First-principles data

MoSTe (R3m) / PBE+D3(BJ) / volume of the conventional unit cell (hexagonal axes, Z = 3): 181.2 Å³ / volume per atom: 20.14 Å³
Fe2GeO4 (Fd-3m) / revPBE / volume of the conventional unit cell: 617.1 Å³ / number of formula units Z: 8
CaPd4Sb2 (P42/mnm) / DFT-r2SCAN / volume of the conventional unit cell: 273.4 Å³ / number of atoms in the cell: 14
Nd2Zr2O7 (neodymium zirconate) (Fd-3m, cubic) / revTPSS / volume of the conventional unit cell: 1228 Å³ / number of atoms in the cell: 88 / volume per atom: 13.95 Å³
cesium rubidium gold iodide (Cs2Rb2AuI3) (Cmmm, orthorhombic) / PET-MAD-S 1.6+D3(BJ) (machine-learned potential) / volume of the conventional unit cell: 805.5 Å³ / number of atoms in the cell: 16
Al4ZnAs4Se (R3m, rhombohedral) / PET-OMat-S (machine-learned potential) / volume of the conventional unit cell (hexagonal axes): 707.5 Å³ / number of atoms in the cell: 30 / volume per atom: 23.58 Å³
WSe3O12 (C2, monoclinic) / DFT-PBEsol / volume of the conventional unit cell (32 atoms): 313.6 Å³ / volume per atom: 9.801 Å³
barium tin tungsten oxide (Ba2SnWO6) (R-3, rhombohedral) / DFT-r2SCAN / volume of the conventional unit cell (hexagonal axes): 472.5 Å³ / number of atoms in the cell: 30
MnWO4 (manganese tungstate) (P2/c, monoclinic) / DFT-HSE06 / volume of the conventional unit cell: 139.1 Å³ / number of formula units Z: 2
antiperovskite AlY3C / DFT-PBEsol / volume of the conventional unit cell: 113.0 Å³ / number of formula units Z: 1
GaAl3N3P (Amm2) / DFT-r2SCAN / volume of the conventional unit cell: 203.7 Å³ / number of formula units Z: 2
Sn3Na4GeP4 (P3m1, trigonal) / r²SCAN+rVV10 / volume of the conventional unit cell: 292.4 Å³ / number of formula units Z: 1 / volume per atom: 24.37 Å³